First-principles data

r2SCAN meta-GGA gives Sr3Ce2HfN6 (space group C2/m) an energy above hull (E_hull) of 21 meV atom⁻¹, a cohesive energy of the solid of 5.49 eV per atom, a crystal density of 6.91 g cm⁻³ and a DFT+SOC formation energy of -1.453 eV per atom.